DFT results

Q: What does HSE06 give for cubic AgMn4Se8 in F-43m, no. 216?
A: The theoretical band gap is 0.00 eV.

Q: What does r²SCAN+rVV10 give for hexagonal AlSe in P6_3/mmc, no. 194?
A: The rms atomic displacement of aluminum per Cartesian direction at 0 K is 0.055 Å and the rms atomic displacement of selenium per Cartesian direction at 0 K is 0.046 Å.

Q: What does r²SCAN give for Mg4MnTa3N8 in R-3m?
A: The CIE L* is 53, the a* value is -1, the color parameter b* is -2 and the CIELAB chroma C* is 2.

Q: What does r²SCAN give for orthorhombic NbV5Ru6 in Cmmm, no. 65?
A: The net spin moment is 0.41 Bohr magnetons per atom.